DFT results

Cr3O5 (space group No. 2) / r2SCAN+U / conventional cell volume 156.5 Å³ / number of atoms in the cell 16 / volume per atom 9.780 Å³